Computed values

Task: estimate the DFT-PBEsol result for HfNb5C3N3 in P3m1.
Answer: resistivity ρ at 300 K 50 μΩ-cm

Task: estimate the DFT-PBEsol result for SrPtGa3 in I4mm.
Answer: resistivity ρ at 300 K 19 μΩ-cm

Q: What does DFT-PBEsol give for Zr2CuSb3 in P-4m2?
A: The resistivity ρ at 300 K is 43 μΩ-cm.

Q: What does DFT-r2SCAN give for La2IrNi2 in Immm?
A: The resistivity ρ at 300 K is 90 μΩ-cm.

Q: What does PBEsol + SOC give for Ta5Se2 in I4/mmm?
A: The resistivity ρ at 300 K is 42 μΩ-cm.